With r2SCAN, from the optical spectrum, we obtain for Sc3NCl3 [I4132] (wavelength: 1000, thickness: 10) a Drude plasma energy ħω_p of 2.08 eV.
With r2SCAN, from the optical spectrum, we obtain for D03 TaW3 a Drude plasma energy ħω_p of 7.05 eV.
Calculations on N4 Ti2 Y3 [P-3m1] with r2SCAN, from the optical spectrum yield a Drude plasma energy ħω_p of 2.72 eV.
With PBEsol, from the optical spectrum, we obtain for Al5 Zn1 [P6_3/mmc] (wavelength: 633, thickness: 10) a Drude plasma energy ħω_p of 8.78 eV.